Simulation summary

Mo3Mn3Si2 (R32) | DFT (r2SCAN) | Vzz(Mo) 3.90 ×10²¹ V/m² | Mo quadrupolar asymmetry parameter ηQ 0.24 | Mo quadrupolar coupling magnitude 2.07 MHz | max. NQR freq. (Mo) 0.615 MHz | Vzz(Mn) -2.09 ×10²¹ V/m² | Mn quadrupolar asymmetry parameter ηQ 0.60
Ca3Ag3P (Cmcm) | DFT (r2SCAN) | Vzz(P) 0.71 ×10²¹ V/m² | P quadrupolar asymmetry parameter ηQ 0.20